Computed values

1. Li2Ni4TiO8 in P-1: r2SCAN cell volume (Z = 1) 139.0 Å³
2. Cs2RhCl2Br4 in #139: SevenNet-0 (machine-learned potential) cell volume 647.6 Å³, number of formula units Z 2